First-principles data

Sn₂Sr₃O₇ (Cmcm) | rigid-ion Morse (force field) | volume of the conventional unit cell: 689.8 Å³ | number of atoms in the cell: 48
Na2MgNbS2F3 (P-6m2) | r2SCAN | volume of the conventional unit cell: 134.5 Å³ | number of formula units Z: 1
AlZn₂AgTe₄ (I4̄2m) | r2SCAN+rVV10 | volume of the conventional unit cell (Z = 2): 466.6 Å³ | volume per atom: 29.16 Å³
La₃Ag₂LiO₆ (C2/m) | PBEsol | volume of the conventional unit cell (Z = 2): 445.7 Å³ | volume per atom: 18.57 Å³
NiCoHfSi₂ (Cccm) | SevenNet-l3i5 (machine-learned potential) | volume of the conventional unit cell (20 atoms): 270.6 Å³
Nb₃SI₇ (C2/m) | r2SCAN+D4 | volume of the conventional unit cell (Z = 4): 1550 Å³
NaKS₂O₅ (P2₁/m) | PBEsol | volume of the conventional unit cell: 326.4 Å³ | number of formula units Z: 2 | volume per atom: 18.13 Å³
V2CN (P-6m2) | optB88-vdW | volume of the conventional unit cell (Z = 1): 41.30 Å³
Mn₂La₂O₇ (Cmc2₁) | PBE+U | volume of the conventional unit cell (44 atoms): 542.5 Å³
ZrHfBa₂O₆ (Fm3̄m) | SevenNet-0 (machine-learned potential) | volume of the conventional unit cell: 604.5 Å³ | number of formula units Z: 4
GaZnAsS (R3m) | LDA | volume of the conventional unit cell (hexagonal axes, 12 atoms): 246.4 Å³ | volume per atom: 20.54 Å³
NbMo₃CN₃ (Amm2) | r2SCAN | volume of the conventional unit cell (16 atoms): 165.9 Å³
SnCd₄GeSi₂N₈ (P1) | PBEsol | volume of the conventional unit cell: 208.0 Å³ | number of formula units Z: 1
NiAuYGe₂ (I4̄m2) | r2SCAN | volume of the conventional unit cell (Z = 2): 177.7 Å³
ordered In₀.₅Ga₀.₅Sb (P3m1) | PBEsol | volume of the conventional unit cell: 126.3 Å³ | number of atoms in the cell: 4
GeSi₂O₆ (C222) | PBE | volume of the conventional unit cell: 268.1 Å³ | number of formula units Z: 2
NaC (Immm) | PBE+D3(BJ) | volume of the conventional unit cell (Z = 4): 139.5 Å³
Pb₂Al₂La (P3̄m1) | PBE | volume of the conventional unit cell (5 atoms): 144.9 Å³
Ag₃AsSe₃ (R3c) | PBEsol | volume of the conventional unit cell (hexagonal axes, 42 atoms): 934.1 Å³
Ti₈C₆SbAs (P2/m) | PET-MAD-S 1.6 (machine-learned potential) | volume of the conventional unit cell (Z = 1): 194.8 Å³
AlDy₂S (Cmcm) | r2SCAN | volume of the conventional unit cell (16 atoms): 364.2 Å³
2H-TaSe₂ | rev-vdW-DF2 | volume of the conventional unit cell (6 atoms): 135.2 Å³
GeMoO₄ (Amm2) | r2SCAN | volume of the conventional unit cell: 275.8 Å³ | number of atoms in the cell: 24
Zn₂OSe (I4̄2d) | PET-OMat-S (machine-learned potential) | volume of the conventional unit cell: 274.2 Å³ | number of formula units Z: 4
C10H18Br2N4Se2Sn (P-1) | MACE-MPA-0+D3(BJ) (machine-learned potential) | volume of the conventional unit cell: 465.5 Å³ | number of formula units Z: 1
cubic ZrBaO₃ (Pm3̄m) | PBEsol | volume of the conventional unit cell: 73.01 Å³ | number of atoms in the cell: 5
Pb2BiNbO6 (C2/m) | PBEsol | volume of the conventional unit cell (20 atoms): 296.5 Å³
HgCdS₂ (Pmn2₁) | PBEsol | volume of the conventional unit cell: 201.3 Å³ | number of formula units Z: 2
In₄NiC₂ (P3̄) | r2SCAN | volume of the conventional unit cell (63 atoms): 1211 Å³
IrCo₃GeSi₃ (R3) | PBEsol | volume of the conventional unit cell (hexagonal axes, 24 atoms): 278.4 Å³ | volume per atom: 11.60 Å³
AlPbZnZr (Pmmm) | LDA | volume of the conventional unit cell: 74.39 Å³ | number of atoms in the cell: 4
InBiO4 (Cmcm) | PBE | volume of the conventional unit cell: 384.4 Å³ | number of atoms in the cell: 24 | volume per atom: 16.02 Å³